Computed values

When IrLa4S3 (space group I4/mmm) is calculated with r²SCAN+rVV10, the wavelength of the dip in reflectivity is 520 nm and the reflectance at the dip minimum is 23 %.